Computed values

## orthorhombic Mg4Se3S (space group Pmm2), temperature: 300, mass of: Se, mass: 127.6
Boltzmann equation in r2SCAN+rVV10, with Se's mass set to 127.6 results
share of the lattice thermal conductivity that is tunnelling between modes at 300 K by the Boltzmann equation in r2SCAN, with one element's mass changed: 0.69 %
share of the heat-carrying phonons' scattering that is by four-phonon collisions at 300 K by the Boltzmann equation in r2SCAN, with one element's mass changed: 10.9 %
free path beyond which half of the heat is carried at 300 K by the Boltzmann equation in r2SCAN, with one element's mass changed: 90.5 nm
lattice thermal conductivity along a at 300 K by the Boltzmann equation in r2SCAN, with one element's mass changed: 14.44 W/(m K)
lattice thermal conductivity along b at 300 K by the Boltzmann equation in r2SCAN, with one element's mass changed: 10.69 W/(m K)
lattice thermal conductivity along c at 300 K by the Boltzmann equation in r2SCAN, with one element's mass changed: 10.16 W/(m K)

## rhombohedral CdAlBiTe (space group R3m), temperature: 300, mass of: Al, mass: 112.4
Boltzmann equation in r2SCAN+rVV10, with Al's mass set to 112.4 results
share of the lattice thermal conductivity that is tunnelling between modes at 300 K by the Boltzmann equation in r2SCAN, with one element's mass changed: 1.00 %
share of the heat-carrying phonons' scattering that is by four-phonon collisions at 300 K by the Boltzmann equation in r2SCAN, with one element's mass changed: 28.0 %
free path beyond which half of the heat is carried at 300 K by the Boltzmann equation in r2SCAN, with one element's mass changed: 114.0 nm
lattice thermal conductivity along a at 300 K by the Boltzmann equation in r2SCAN, with one element's mass changed: 6.22 W/(m K)
lattice thermal conductivity along b at 300 K by the Boltzmann equation in r2SCAN, with one element's mass changed: 6.22 W/(m K)
lattice thermal conductivity along c at 300 K by the Boltzmann equation in r2SCAN, with one element's mass changed: 5.52 W/(m K)

## monoclinic ZnWO4 (space group P2/c), temperature: 300, mass of: O, mass: 8.0
Boltzmann equation in r2SCAN, with O's mass set to 8 results
share of the lattice thermal conductivity that is tunnelling between modes at 300 K by the Boltzmann equation in r2SCAN, with one element's mass changed: 6.83 %
share of the heat-carrying phonons' scattering that is by four-phonon collisions at 300 K by the Boltzmann equation in r2SCAN, with one element's mass changed: 9.1 %
free path beyond which half of the heat is carried at 300 K by the Boltzmann equation in r2SCAN, with one element's mass changed: 13.8 nm
lattice thermal conductivity along a at 300 K by the Boltzmann equation in r2SCAN, with one element's mass changed: 4.85 W/(m K)
lattice thermal conductivity along b at 300 K by the Boltzmann equation in r2SCAN, with one element's mass changed: 3.11 W/(m K)
lattice thermal conductivity along c at 300 K by the Boltzmann equation in r2SCAN, with one element's mass changed: 8.01 W/(m K)